Calculated properties

* ZrTi3Rh6 (P21/m): r2SCAN cell volume per atom 15.0 A^3/atom
* Bi3InS6 (Cmc21), (130) surface, ending in S over BiS, from the bulk band edges: r2SCAN+rVV10 surface ionization potential (IP) 5.88 eV
* NiAl(110) coating on LiTaO3(10−10): r2SCAN+rVV10 with HSE06 band edges n-type Schottky barrier height 1.07 eV
* monoclinic Cd2Zn2Hg2S3Se3 (Cm): LDA formation energy from the elements -0.50 eV/atom